Simulation summary

When trigonal Ca18Ga17AlSe18S27 (P3m1) is calculated with vdW-DF-cx, the unit-cell volume is 1939 Å³ and the number of atoms in the cell is 81.

We ran DFT (PBEsol) on trigonal Dy2O2Se (P-3m1) and found that its unit-cell volume is 84.12 Å³, its number of formula units Z is 1 and its volume per atom is 16.82 Å³.

We ran rev-vdW-DF2 on hexagonal AlGa5N5As (P-6m2) and found that its unit-cell volume (Z = 1) is 174.4 Å³.

When cubic ZnN (F-43m) is calculated with HSE06 hybrid DFT, the unit-cell volume is 94.54 Å³ and the number of atoms in the cell is 8.

We ran PBE+D3(BJ) on rhombohedral Al2SeS (R3m) and found that its unit-cell volume (hexagonal axes, 24 atoms) is 549.5 Å³ and its volume per atom is 22.90 Å³.

When triclinic Ca2Hf3O8 (P-1) is calculated with HSE06 hybrid DFT, the unit-cell volume is 528.5 Å³ and the number of formula units Z is 3.

When Al4AsSb3 (R3m) is calculated with DFT (PBEsol), the unit-cell volume (hexagonal axes, 24 atoms) is 661.2 Å³ and the volume per atom is 27.55 Å³.

When cubic UPdZn4 (F-43m) is calculated with mBEEF, the unit-cell volume (24 atoms) is 399.5 Å³.

We ran MACE-MPA-0 (machine-learned potential) on Ca3LaCd4Si4 (C2/m) (remark: doubtful: it relaxed to a cell whose proportions differ from the given one's by over 8%) and found that its unit-cell volume (24 atoms) is 561.2 Å³.

When cubic TiIrZnAl (F-43m) is calculated with r2SCAN meta-GGA, the unit-cell volume (Z = 4) is 229.0 Å³.

We ran r2SCAN meta-GGA on orthorhombic MgTeO4 (Cmmm) and found that its unit-cell volume (Z = 2) is 133.3 Å³ and its volume per atom is 11.11 Å³.

When B2 CoAl (Pm-3m) is calculated with EAM (force field), the unit-cell volume is 21.88 Å³ and the number of formula units Z is 1.

We ran PET-OMat-S (machine-learned potential) on rhombohedral AgMnSe2 (R3m) (remark: not the ground state) and found that its unit-cell volume (hexagonal axes, Z = 3) is 265.3 Å³.

We ran BLYP on monoclinic BaIn2O4 (P2_1/c) and found that its unit-cell volume is 894.3 Å³, its number of formula units Z is 8 and its volume per atom is 15.97 Å³.

We ran DFT (PBEsol) on cubic Nb3Se (Pm-3n) and found that its unit-cell volume is 131.9 Å³ and its number of atoms in the cell is 8.

When orthorhombic Ni3PdPt6B (Cmcm) is calculated with r2SCAN meta-GGA, the unit-cell volume (44 atoms) is 598.0 Å³.